Simulation summary

1. Nd5Si3C (P63/mcm): r2SCAN colour CIELAB (L*) 73, colour CIELAB (a*) -2, colour CIELAB (b*) 4, colour CIELAB (C*) 4